Compound & Symmetry & Case & Theory & Remark & Result \\
\hline
Sr$_{3}$MnO$_{4}$ & Pmmm & - & r²SCAN & - & shear elastic modulus 66 GPa; E 164 GPa \\
ZnAl$_{3}$ & - & thin (110)-oriented layer, thickness ≈ 8 Å, indexed as {100} in the underlying cubic cell, In substituted for the outermost Al & r²SCAN & doubtful & average DOS within approximately ±0.2 eV of the Fermi level 0.446 states/eV per atom \\
ThMoB$_{4}$ & Cmmm & - & r²SCAN & - & average partial charge on thorium by Bader partitioning 1.86 e; average partial charge on molybdenum by Bader partitioning 0.66 e; average partial charge on boron by Bader partitioning -0.63 e \\
Y6O5F8 & P21212 & - & r²SCAN & - & Y 4d orbital occupancy per atom 1.1; centroid of the occupied Y 4d PDOS (E$_{VBM}$ = 0) -2.98 eV; O 2p orbital occupancy per atom 4.9; centroid of the occupied O 2p PDOS (E$_{VBM}$ = 0) -1.42 eV; F 2p orbital occupancy per atom 5.6; centroid of the occupied F 2p PDOS (E$_{VBM}$ = 0) -4.13 eV \\